Calculated properties

compound  symmetry  functional  result
Ca2CuRh3  R-3m, no. 166  r2SCAN  enthalpy of formation -0.40 eV/atom
Ba(O2)2  C2  r2SCAN  incompressibility 40 GPa